Simulation summary

compound  symmetry  method  remark  result
ordered Co2Hf0.5Zr0.5Ge2  Cmmm, orthorhombic  BEEF-vdW  -  volume of the unit cell 293.7 Å³; number of atoms in the cell 20; volume per atom 14.68 Å³
Sr2Fe4GeP3  Amm2  DFT-PBEsol  -  volume of the unit cell (Z = 2) 317.7 Å³
TiSSe  P-6m2  GFN1-xTB (tight binding)  doubtful: it relaxed to a cell whose proportions differ from the given one's by over 8%  volume of the unit cell 108.1 Å³; number of atoms in the cell 6
AgMgAlTe3  Cm  r2SCAN+rVV10  -  volume of the unit cell (Z = 2) 376.1 Å³
NaTbP2S6  P-1, triclinic  DFT (r2SCAN)  -  volume of the unit cell (Z = 2) 455.2 Å³
ordered HfSnS2.5Se1.5  Pm, monoclinic  rev-vdW-DF2  -  volume of the unit cell 287.8 Å³; number of atoms in the cell 12
SiSn  Pnnm  PET-OMat-S (machine-learned potential)  -  volume of the unit cell 222.2 Å³; number of formula units Z 4
CdSnAs2  R-3m, rhombohedral  DFT (r2SCAN)  -  volume of the unit cell (hexagonal axes, Z = 3) 273.8 Å³
SrCuGe3  I4mm, tetragonal  hybrid DFT (HSE06)  -  volume of the unit cell 201.7 Å³; number of formula units Z 2
WTiS3Se  P3m1  r2SCAN+D3(BJ)  -  volume of the unit cell 114.5 Å³; number of atoms in the cell 6
ScZn3  P63/mmc, hexagonal  PET-OMat-S (machine-learned potential)  -  volume of the unit cell 132.6 Å³; number of atoms in the cell 8
Rb5NiO2  Immm, orthorhombic  DFT (r2SCAN)  -  volume of the unit cell 605.9 Å³; number of formula units Z 2
MgIn3  Pm-3m, cubic  DFT (r2SCAN)  -  volume of the unit cell (Z = 1) 97.16 Å³
rock-salt TaC  -  rev-vdW-DF2  -  volume of the unit cell 88.38 Å³; number of atoms in the cell 8
YBi2O4Br  P4/mmm, tetragonal  MACE-MPA-0+D3(BJ) (machine-learned potential)  -  volume of the unit cell 137.9 Å³; number of atoms in the cell 8; volume per atom 17.23 Å³
Si3N4  Pbam, orthorhombic  DFT (r2SCAN)  -  volume of the unit cell (28 atoms) 308.8 Å³
KHO  P21/c, monoclinic  DFT (r2SCAN)  -  volume of the unit cell (Z = 4) 163.0 Å³; volume per atom 13.58 Å³
InSCl  P3m1  HSE06+D3  -  volume of the unit cell 86.01 Å³; number of formula units Z 1
Cu2HgSnTe4  I-42m, tetragonal  r2SCAN+rVV10  -  volume of the unit cell 475.7 Å³; number of formula units Z 2
Ba3Al2Si2  Immm, orthorhombic  DFT-PBEsol  -  volume of the unit cell (14 atoms) 425.8 Å³
BaMn2Ge2  I4/mmm, tetragonal  DFT-PBEsol  -  volume of the unit cell (10 atoms) 201.6 Å³
TiVS2  Pmma, orthorhombic  DFT (r2SCAN)  -  volume of the unit cell 126.1 Å³; number of formula units Z 2; volume per atom 15.76 Å³
Li2AuSi  F-43m, cubic  BEEF-vdW  -  volume of the unit cell 227.7 Å³; number of formula units Z 4
TaCuGe2  P4/mmm, tetragonal  PET-OMAD-S (machine-learned potential)  -  volume of the unit cell (Z = 1) 59.84 Å³; volume per atom 14.96 Å³